Calculated properties

Compound  Space group  Functional  Result
wurtzite gallium arsenide  P63mc  PBE  cell volume (4 atoms) 94.89 Å³; volume per atom 23.72 Å³
HfZrO4  Cmmm  PBE  unit cell volume 155.1 Å³; number of atoms in the cell 12
La2YScS4  P2/m  r2SCAN  unit-cell volume (Z = 1) 178.6 Å³
monoclinic NaVMoO6  Cm  r²SCAN+U  cell volume V 231.5 Å³; number of formula units Z 2; volume per atom 12.86 Å³
monoclinic ordered Zn0.5Hg0.5Se0.25S0.5Te0.25  Pm  Stillinger-Weber (force field)  unit cell volume (8 atoms) 200.4 Å³
cubic HfNH  F-43m  rSCAN  conventional cell volume (12 atoms) 121.5 Å³
LiPd2  Fd-3m  PET-MAD-S 1.6 (machine-learned potential)  volume of the conventional unit cell (Z = 8) 397.1 Å³
CsK2Ca2Cl7  I4/mmm  r²SCAN+rVV10  unit-cell volume 745.4 Å³; number of formula units Z 2
orthorhombic TiPd3  Pmmn  MACE-MPA-0 (machine-learned potential)  cell volume V 122.1 Å³; number of formula units Z 2
triclinic PdSc2O4  P-1  r2SCAN  cell volume 87.64 Å³; number of formula units Z 1
Janus SnSSe  P3m1  r²SCAN+rVV10  volume of the unit cell 74.06 Å³; number of formula units Z 1
hexagonal CaSc2Zn6  P6/mmm  r2SCAN  volume of the unit cell (9 atoms) 163.3 Å³
YAB (YAB)  -  revTPSS  unit-cell volume (hexagonal axes, Z = 3) 544.2 Å³
orthorhombic Mg8RuAu2  Immm  r2SCAN  volume of the conventional unit cell (22 atoms) 410.7 Å³; volume per atom 18.67 Å³
cubic Li2Ba2(SO4)3  P213  HSE06  unit cell volume (76 atoms) 997.9 Å³
rhombohedral Mo4S7Te  R3m  r2SCAN  cell volume (hexagonal axes) 695.6 Å³; number of formula units Z 3